Simulation summary

DFT (r2SCAN) predicts that AlPd$_6$W in P4/mmm, No. 123 has a density of electronic states at ε$_F$ of 0.53 per eV per atom.
r2SCAN+rVV10 gives Bi$_5$In$_2$Ba$_2$ in P4/mmm, No. 123 a density of electronic states at ε$_F$ of 0.58 per eV per atom.